Calculated properties

| crystal | symmetry | method | remark | result |
|---|---|---|---|---|
| Ba2SnVO6 | I4/mmm | r2SCAN+U | - | unit cell volume (20 atoms) 265.2 Å³ |
| Li2CeThTe4 | P2/m, #10 | r2SCAN+rVV10 | - | unit cell volume (8 atoms) 239.1 Å³ |
| FeRhPt3 | Cmcm | r2SCAN | - | unit cell volume (20 atoms) 290.6 Å³ |
| Sr2LaOsO6 | Pc | r2SCAN | - | unit cell volume (20 atoms) 293.2 Å³ |
| Sn5GeSe6 | C2/m, #12 | r2SCAN | - | unit cell volume 634.9 Å³; number of atoms in the cell 24; volume per atom 26.45 Å³ |
| Sn2CGe | Pmm2, #25 | PBEsol | doubtful: it relaxed to a cell whose proportions differ from the given one's by over 8% | unit cell volume (4 atoms) 84.16 Å³; volume per atom 21.04 Å³ |
| Co2Zn3 | I4/mmm, #139 | r2SCAN+rVV10 | - | unit cell volume 123.2 Å³; number of formula units Z 2 |
| Ga6N4PAs | P3m1 | SevenNet-0 (machine-learned potential) | doubtful: it relaxed to a cell whose proportions differ from the given one's by over 8% | unit cell volume (Z = 1) 174.3 Å³ |
| Cs2KTbCl6 | Fm-3m | r2SCAN | - | unit cell volume 1406 Å³; number of atoms in the cell 40 |
| KAg3Se2 | C2/m, #12 | PBEsol | - | unit cell volume (Z = 4) 551.2 Å³ |
| MgPb2O3 | P4mm, #99 | rev-vdW-DF2 | - | unit cell volume (Z = 2) 219.6 Å³ |
| ordered Hg0.5Cd0.5S | P3m1, #156 | r2SCAN+rVV10 | - | unit cell volume (4 atoms) 101.3 Å³; volume per atom 25.33 Å³ |
| Ti2TaCo3 | P4/mmm, #123 | SevenNet-l3i5 (machine-learned potential) | - | unit cell volume 80.80 Å³; number of atoms in the cell 6 |
| Mg3Cd3S2Te4 | Cm | HSE06 | - | unit cell volume 730.2 Å³; number of atoms in the cell 24 |
| Hf3MoN4 | I4/mmm | r2SCAN | - | unit cell volume (16 atoms) 180.3 Å³; volume per atom 11.27 Å³ |
| BaSn2 | P6/mmm, #191 | PET-OMat-S (machine-learned potential) | - | unit cell volume 111.1 Å³; number of atoms in the cell 3; volume per atom 37.02 Å³ |
| FeGa2S4 (iron thiogallate) | I-42m, #121 | r2SCAN+rVV10 | - | unit cell volume (14 atoms) 288.4 Å³ |
| vacancy-ordered double perovskite cesium tin(IV) bromide | Fm-3m, #225 | vdW-DF3-opt2 | - | unit cell volume 1244 Å³; number of formula units Z 4 |
| La8LuAgSi6O26 | P3, #143 | r2SCAN | - | unit cell volume 578.8 Å³; number of formula units Z 1; volume per atom 13.78 Å³ |
| In6AlP3As4 | R3m | r2SCAN | - | unit cell volume (hexagonal axes, 42 atoms) 894.1 Å³ |
| InGaO3 | I4/mcm, #140 | PBE | - | unit cell volume (Z = 4) 225.5 Å³; volume per atom 11.27 Å³ |
| MgPtCuGa | F-43m | HSE12s | - | unit cell volume 234.5 Å³; number of atoms in the cell 16 |
| Na2Ti4O9 | P-3c1 | r2SCAN+rVV10 | - | unit cell volume (Z = 2) 337.8 Å³ |
| CaAl2ZrO6 | R32 | PBEsol | - | unit cell volume (hexagonal axes) 294.1 Å³; number of formula units Z 3; volume per atom 9.805 Å³ |
| NbOsTe4 | Pmn21 | r2SCAN+rVV10 | - | unit cell volume 625.7 Å³; number of formula units Z 4; volume per atom 26.07 Å³ |
| C6H9N3Te2 | P21 | HSE06+D3 | - | unit cell volume (Z = 2) 502.1 Å³; volume per atom 12.55 Å³ |
| ordered AlTe0.5Se0.5 | R3m, #160 | r2SCAN+rVV10 | - | unit cell volume (hexagonal axes, 12 atoms) 337.8 Å³ |
| Rb3Na2Gd5O10 | P-1, #2 | r2SCAN | - | unit cell volume (20 atoms) 336.8 Å³; volume per atom 16.84 Å³ |
| CdZn4Se4Te | R3m, #160 | PET-OMat-S (machine-learned potential) | - | unit cell volume (hexagonal axes) 777.4 Å³; number of formula units Z 3 |
| Y6Si2C | P21/c | r2SCAN | - | unit cell volume (Z = 2) 451.8 Å³ |
| Na2Mn2Ge2O7 | P-31m, #162 | PBE+U | - | unit cell volume 167.8 Å³; number of formula units Z 1; volume per atom 12.91 Å³ |
| MoAg | Cmmm, #65 | PBE | - | unit cell volume 65.88 Å³; number of atoms in the cell 4 |